r²SCAN gives ZnWNb2 (P4/mmm, no. 123) a cell volume of 65.87 Å³ and a number of atoms in the cell of 4.

r2SCAN+rVV10 predicts that rocksalt SnSe (Fm-3m, no. 225) has a cell volume of 214.4 Å³, a number of formula units Z of 4 and a volume per atom of 26.80 Å³.

r2SCANh predicts that BaGe2Se2S3 (C2, no. 5) has a cell volume (Z = 2) of 433.3 Å³.

GGA-PBEsol gives Cu2GeSe2Te (Imm2, no. 44) a cell volume of 272.2 Å³, a number of atoms in the cell of 12 and a volume per atom of 22.68 Å³.

r²SCAN gives RhScF6 (R-3, no. 148) a cell volume (hexagonal axes) of 317.3 Å³ and a number of atoms in the cell of 24.

EAM (force field) predicts that Ni2AgCu4 (Imm2) has a cell volume of 177.0 Å³ and a number of atoms in the cell of 14.

GGA-PBEsol predicts that TiPd (P4/mmm, no. 123) has a cell volume of 29.85 Å³ and a number of atoms in the cell of 2.

r²SCAN predicts that KEr2CuS4 (Cmcm) has a cell volume of 708.5 Å³, a number of atoms in the cell of 32 and a volume per atom of 22.14 Å³.

LDA predicts that GaIn2PAs2 (I-4m2, no. 119) has a cell volume of 295.6 Å³, a number of atoms in the cell of 12 and a volume per atom of 24.63 Å³.

r²SCAN predicts that RhSmO3 (Pnma, no. 62) has a cell volume (Z = 4) of 237.2 Å³.

MACE-MPA-0+D3(BJ) (machine-learned potential) predicts that Zr3HfCl8 (Cm, no. 8) has a cell volume of 550.2 Å³ and a number of formula units Z of 2.

r2SCAN+U+rVV10 gives Fe2HgCsCl8 (C2, no. 5) a cell volume of 698.4 Å³ and a number of formula units Z of 2.

PET-OMAD-S (machine-learned potential) predicts that SnTe (R3m) has a cell volume (hexagonal axes) of 185.8 Å³ and a number of formula units Z of 3.

LDA gives Sc2GeSiO7 (Cm, no. 8) a cell volume (22 atoms) of 256.0 Å³ and a volume per atom of 11.64 Å³.

PET-OMAD-S (machine-learned potential) predicts that SiPdGe (P4/nmm) has a cell volume (Z = 2) of 95.98 Å³.

r2SCAN+U predicts that NiCo(TeO3)2 (P21) has a cell volume (20 atoms) of 291.4 Å³.

SevenNet-l3i5+D3(BJ) (machine-learned potential) predicts that CdO (Fm-3m) has a cell volume (Z = 4) of 106.9 Å³.

r²SCAN gives ordered Cd0.75Zn0.25Te0.5S0.5 (Pmm2, no. 25) a cell volume of 226.7 Å³, a number of atoms in the cell of 8 and a volume per atom of 28.34 Å³.

PET-OMAD-S (machine-learned potential) predicts that PtPd2Te6 (R-3, no. 148) has a cell volume (hexagonal axes) of 644.5 Å³ and a number of formula units Z of 3.

PET-OMAD-S (machine-learned potential) gives Zr2Sr2As3Cl3 (Amm2, no. 38) a cell volume of 511.3 Å³ and a number of formula units Z of 2.

GGA-PBEsol predicts that Ti2NbSi2 (P4/mbm) has a cell volume of 150.4 Å³, a number of atoms in the cell of 10 and a volume per atom of 15.04 Å³.

r²SCAN predicts that Pb2AgLiTe2F2 (P-4m2, no. 115) has a cell volume (Z = 1) of 178.9 Å³.

r2SCAN+rVV10 gives Cs2RbHg2Br7 (I4/mmm) a cell volume of 870.0 Å³ and a number of atoms in the cell of 24.

PET-OMat-S (machine-learned potential) predicts that ZrAl2ZnN4 (Pm, no. 6) has a cell volume of 98.09 Å³, a number of atoms in the cell of 8 and a volume per atom of 12.26 Å³.